DFT results

Formula & Space group & Functional & Result \\
\hline
tetragonal As$_{2}$CaFeNi & I$\bar{4}$m2, no. 119 & r2SCAN & 3d-projected local density of states at the Fermi level per eV per calcium atom 0.18; 3d-projected local density of states at the Fermi level per eV per iron atom 0.57; 3d-projected local density of states at the Fermi level per eV per nickel atom 0.46; 4s-projected local density of states at the Fermi level per eV per arsenic atom 0.022; 4p-projected local density of states at the Fermi level per eV per arsenic atom 0.27 \\
hexagonal Cu$_{6}$MnPd & P$\bar{6}$m2, no. 187 & r2SCAN & 3d-projected local density of states at the Fermi level per eV per manganese atom 0.41; 4d-projected local density of states at the Fermi level per eV per palladium atom 0.24; 3d-projected local density of states at the Fermi level per eV per copper atom 0.11 \\
cubic CoNbNi$_{4}$ & F$\bar{4}$3m, no. 216 & r2SCAN & 4d-projected local density of states at the Fermi level per eV per niobium atom 0.48; 3d-projected local density of states at the Fermi level per eV per cobalt atom 0.28; 3d-projected local density of states at the Fermi level per eV per nickel atom 0.35 \\
tetragonal AuCa$_{5}$Pt$_{4}$ & P4/mmm, no. 123 & r2SCAN & 3d-projected local density of states at the Fermi level per eV per calcium atom 0.13; 5d-projected local density of states at the Fermi level per eV per platinum atom 0.077; 5d-projected local density of states at the Fermi level per eV per gold atom 0.029 \\
tetragonal CaPd$_{5}$Y$_{4}$ & P4/mmm, no. 123 & r2SCAN & 3d-projected local density of states at the Fermi level per eV per calcium atom 0.44; 4d-projected local density of states at the Fermi level per eV per yttrium atom 0.70; 4d-projected local density of states at the Fermi level per eV per palladium atom 0.16 \\
monoclinic Ag$_{5}$Cu & Cm, no. 8 & r2SCAN & 3d-projected local density of states at the Fermi level per eV per copper atom 0.078; 4d-projected local density of states at the Fermi level per eV per silver atom 0.037 \\
Sr3Ca12Ag & P4/mmm & r2SCAN & 4d-projected local density of states at the Fermi level per eV per strontium atom 1.16; 3d-projected local density of states at the Fermi level per eV per calcium atom 0.81; 4d-projected local density of states at the Fermi level per eV per silver atom 0.029 \\
orthorhombic CaRhZn & Pnma, no. 62 & r2SCAN & 3d-projected local density of states at the Fermi level per eV per calcium atom 0.28; 4d-projected local density of states at the Fermi level per eV per rhodium atom 0.40; 3d-projected local density of states at the Fermi level per eV per zinc atom 0.013 \\
monoclinic C$_{5}$ScTa$_{5}$ & C2/m, no. 12 & r2SCAN & 3d-projected local density of states at the Fermi level per eV per scandium atom 0.14; 5d-projected local density of states at the Fermi level per eV per tantalum atom 0.43; 2p-projected local density of states at the Fermi level per eV per carbon atom 0.12 \\
monoclinic K$_{2}$S$_{6}$U$_{2}$Zr & C2/m, no. 12 & r²SCAN+rVV10 & 6d-projected local density of states at the Fermi level per eV per uranium atom 0.065; 5f-projected local density of states at the Fermi level per eV per uranium atom 0.48; 4d-projected local density of states at the Fermi level per eV per zirconium atom 0.11; 3p-projected local density of states at the Fermi level per eV per sulfur atom 0.028 \\
tetragonal Al$_{3}$Os$_{2}$ & I4/mmm, no. 139 & r2SCAN & 5d-projected local density of states at the Fermi level per eV per osmium atom 0.44; 3p-projected local density of states at the Fermi level per eV per aluminum atom 0.15 \\
Ba3BiAs & Cmmm & r²SCAN+rVV10 & 5d-projected local density of states at the Fermi level per eV per barium atom 0.008; 6s-projected local density of states at the Fermi level per eV per bismuth atom 0.003; 6p-projected local density of states at the Fermi level per eV per bismuth atom 0.023; 4s-projected local density of states at the Fermi level per eV per arsenic atom 0.00; 4p-projected local density of states at the Fermi level per eV per arsenic atom 0.008 \\
triclinic CoMg$_{2}$Y & P$\bar{1}$, no. 2 & r2SCAN & 4d-projected local density of states at the Fermi level per eV per yttrium atom 0.78; 3d-projected local density of states at the Fermi level per eV per cobalt atom 0.79 \\
tetragonal In$_{2}$Ni$_{2}$PtSc$_{5}$ & P4/mbm, no. 127 & r2SCAN & 3d-projected local density of states at the Fermi level per eV per scandium atom 0.76; 3d-projected local density of states at the Fermi level per eV per nickel atom 0.21; 5d-projected local density of states at the Fermi level per eV per platinum atom 0.10; 5s-projected local density of states at the Fermi level per eV per indium atom 0.036; 5p-projected local density of states at the Fermi level per eV per indium atom 0.33 \\
Y2ScCu2 & P4/mbm & r2SCAN & 4d-projected local density of states at the Fermi level per eV per yttrium atom 1.09; 3d-projected local density of states at the Fermi level per eV per scandium atom 1.35; 3d-projected local density of states at the Fermi level per eV per copper atom 0.072 \\
tetragonal ordered TiIn$_{0.2}$Ga$_{0.8}$ & P4/mmm, no. 123 & r2SCAN & 3d-projected local density of states at the Fermi level per eV per titanium atom 1.04; 5s-projected local density of states at the Fermi level per eV per indium atom 0.014; 5p-projected local density of states at the Fermi level per eV per indium atom 0.18; 4s-projected local density of states at the Fermi level per eV per gallium atom 0.019; 4p-projected local density of states at the Fermi level per eV per gallium atom 0.16 \\
cubic Cr$_{4}$HfV & F$\bar{4}$3m, no. 216 & r2SCAN & 5d-projected local density of states at the Fermi level per eV per hafnium atom 0.25; 3d-projected local density of states at the Fermi level per eV per vanadium atom 0.57; 3d-projected local density of states at the Fermi level per eV per chromium atom 0.58 \\
Mg4InBi & P4/mmm & r2SCAN & 5s-projected local density of states at the Fermi level per eV per indium atom 0.001; 5p-projected local density of states at the Fermi level per eV per indium atom 0.23; 6s-projected local density of states at the Fermi level per eV per bismuth atom 0.001; 6p-projected local density of states at the Fermi level per eV per bismuth atom 0.069 \\
monoclinic Pd$_{3}$Sb$_{2}$Sr & C2/m, no. 12 & r2SCAN & 4d-projected local density of states at the Fermi level per eV per strontium atom 0.30; 4d-projected local density of states at the Fermi level per eV per palladium atom 0.34; 5s-projected local density of states at the Fermi level per eV per antimony atom 0.037; 5p-projected local density of states at the Fermi level per eV per antimony atom 0.56 \\
tetragonal Mn$_{2}$NiP & I$\bar{4}$, no. 82 & r2SCAN & 3d-projected local density of states at the Fermi level per eV per manganese atom 0.40; 3d-projected local density of states at the Fermi level per eV per nickel atom 0.33; 3p-projected local density of states at the Fermi level per eV per phosphorus atom 0.18 \\
tetragonal AuCuZn$_{2}$ & I$\bar{4}$m2, no. 119 & r2SCAN & 3d-projected local density of states at the Fermi level per eV per copper atom 0.059; 5d-projected local density of states at the Fermi level per eV per gold atom 0.044; 3d-projected local density of states at the Fermi level per eV per zinc atom 0.006 \\